Calculated properties

Y2MoO6 in C2/c by DD-RSH-CAM with spin-orbit coupling -> calculated band gap 4.5 eV
Ba2PrSbO6 in R-3 by r2SCAN meta-GGA -> electronic permittivity 4.02, ionic permittivity 18.2, refractive index 2.01, birefringence 0.020, reflectance below the gap 0.112, electronic polarisability 19.2 Å³ per formula unit